{"formula": "Ta3WMo2", "sg": "P4/mmm", "xc": "r²SCAN", "absorption of a small sphere in water (400 to 700 nm) [μm²/μm³]": 14, "absorption of a small sphere in water (700 to 1350 nm) [μm²/μm³]": 4.2}
{"formula": "CaRuZn3", "sg": "Cmcm", "xc": "r²SCAN", "absorption of a small sphere in water (400 to 700 nm) [μm²/μm³]": 15, "absorption of a small sphere in water (700 to 1350 nm) [μm²/μm³]": 5.4}